Calculated properties

We ran r²SCAN on Sc4HfP5 (space group Immm, no. 71) and found that its DOS at the Fermi level (SOC included) is 0.18 per eV per atom and its cohesive energy per atom with spin-orbit coupling (SOC) is 5.56 eV per atom.